Calculated properties

[PBEsol+SOC] UNiP₂ in P4/nmm: electronic density of states near the Fermi level (within about 0.2 eV) = 1.362 states/eV per atom, largest on-site spin moment = 0.924 Bohr magnetons, largest single-atom μ_orb (magnitude) = 1.212 Bohr magnetons
[r²SCAN] Sc₃SnB in Pm3̄m: magnetic moment = 0.00 μB/atom
[r2SCAN+rVV10] NbOF3 in Cmcm, at 300 K: frequency ω at which the normalized cumulative κL of 100 nm grains reaches 50% = 104 1/cm, frequency ω at which the normalized cumulative κL of 100 nm grains reaches 90% = 443 1/cm
[HSE06] beta-lithium metatitanate (001), top layer half a plane of Li, then 3 O, from the bulk band edges: valence band maximum below the vacuum level = 5.03 eV
[r²SCAN] PbPdSi(P2O7)2 in P21/m: DOS effective mass md* of the conduction band = 13 mₑ, conduction band effective density of states Nc at 300 K = 1.2e+21 cm^-3, ΔE to next CB = 0.00 eV, effective mass (holes) = 4.6 mₑ, mh* (DOS) = 7.0 mₑ, effective density of states for holes at T = 300 K = 4.7e+20 cm^-3
[mBJ] TlZnF₃ in Pm3̄m: directional harmonic mean hole mass ⟨1/mh*⟩⁻¹ = 1.944 mₑ
[r²SCAN] MnNi3 in R-3m: bulk modulus B0 = 187 GPa
[r2SCAN+rVV10] LaRhBi2 in I4/mmm: density of electronic states at εF = 0.65 per eV per atom